Simulation summary

At the DFT (r2SCAN) level, LaIrIn2 in Cmcm (remark: metallic, and in good metals electrons carry most of the heat) shows a Pugh ratio (K/G) of 3.31, a longitudinal elastic wave velocity (v_l) of 3.56 km/s, a shear sound velocity of 1.65 km/s, an average speed of sound of 1.86 km/s, a θ_D of 194 K and a minimum lattice thermal conductivity of 0.47 W/(m·K).
According to DFT (r2SCAN), Zr3O3N2 in #36 has a Pugh ratio (K/G) of 2.56, a longitudinal elastic wave velocity (v_l) of 7.43 km/s, a shear sound velocity of 3.77 km/s, an average speed of sound of 4.22 km/s, a θ_D of 517 K and a minimum lattice thermal conductivity of 1.4 W/(m·K).
At the DFT (r2SCAN) level, manganese gallium germanide (Mn4GaGe3) in #146 (remark: metallic, and in good metals electrons carry most of the heat) shows a Pugh ratio (K/G) of 1.71, a longitudinal elastic wave velocity (v_l) of 4.38 km/s, a shear sound velocity of 2.51 km/s, an average speed of sound of 2.79 km/s, a θ_D of 341 K and a minimum lattice thermal conductivity of 0.88 W/(m·K).
According to DFT (r2SCAN), SrPt3 in R-3m (remark: metallic, and in good metals electrons carry most of the heat) has a Pugh ratio (K/G) of 2.41, a longitudinal elastic wave velocity (v_l) of 4.01 km/s, a shear sound velocity of 2.07 km/s, an average speed of sound of 2.32 km/s, a θ_D of 258 K and a minimum lattice thermal conductivity of 0.63 W/(m·K).
At the DFT (r2SCAN) level, LaSc(PO4)2 in #164 shows a Pugh ratio (K/G) of 2.27, a longitudinal elastic wave velocity (v_l) of 7.03 km/s, a shear sound velocity of 3.70 km/s, an average speed of sound of 4.14 km/s, a θ_D of 519 K and a minimum lattice thermal conductivity of 1.4 W/(m·K).
At the DFT (r2SCAN) level, ordered Sr0.5Ca0.5Sn in #26 (remark: metallic, and in good metals electrons carry most of the heat) shows a Pugh ratio (K/G) of 1.56, a longitudinal elastic wave velocity (v_l) of 3.89 km/s, a shear sound velocity of 2.29 km/s, an average speed of sound of 2.53 km/s, a θ_D of 236 K and a minimum lattice thermal conductivity of 0.46 W/(m·K).
According to DFT (r2SCAN), intermetallic Zr2Pd9In in #123 (remark: metallic, and in good metals electrons carry most of the heat) has a Pugh ratio (K/G) of 2.25, a longitudinal elastic wave velocity (v_l) of 5.07 km/s, a shear sound velocity of 2.68 km/s, an average speed of sound of 2.99 km/s, a θ_D of 354 K and a minimum lattice thermal conductivity of 0.91 W/(m·K).
At the DFT (r2SCAN) level, Na6O(SO4)2 in #225 shows a Pugh ratio (K/G) of 2.03, a longitudinal elastic wave velocity (v_l) of 5.60 km/s, a shear sound velocity of 3.05 km/s, an average speed of sound of 3.40 km/s, a θ_D of 430 K and a minimum lattice thermal conductivity of 1.2 W/(m·K).
At the DFT (r2SCAN) level, Zr5Si2P2 in #64 (remark: metallic, and in good metals electrons carry most of the heat) shows a Pugh ratio (K/G) of 2.67, a longitudinal elastic wave velocity (v_l) of 6.11 km/s, a shear sound velocity of 3.05 km/s, an average speed of sound of 3.43 km/s, a θ_D of 387 K and a minimum lattice thermal conductivity of 0.98 W/(m·K).
According to DFT (r2SCAN), CoNi5 in Amm2 (remark: metallic, and in good metals electrons carry most of the heat) has a Pugh ratio (K/G) of 2.54, a longitudinal elastic wave velocity (v_l) of 6.07 km/s, a shear sound velocity of 3.08 km/s, an average speed of sound of 3.45 km/s, a θ_D of 469 K and a minimum lattice thermal conductivity of 1.4 W/(m·K).
According to DFT (r2SCAN), Co3RuGa4 in Pmmm (remark: metallic, and in good metals electrons carry most of the heat) has a Pugh ratio (K/G) of 1.79, a longitudinal elastic wave velocity (v_l) of 5.75 km/s, a shear sound velocity of 3.26 km/s, an average speed of sound of 3.62 km/s, a θ_D of 468 K and a minimum lattice thermal conductivity of 1.3 W/(m·K).
At the DFT (r2SCAN) level, SrS3O10 in #14 shows a Pugh ratio (K/G) of 1.71, a longitudinal elastic wave velocity (v_l) of 4.04 km/s, a shear sound velocity of 2.32 km/s, an average speed of sound of 2.58 km/s, a θ_D of 309 K and a minimum lattice thermal conductivity of 0.79 W/(m·K).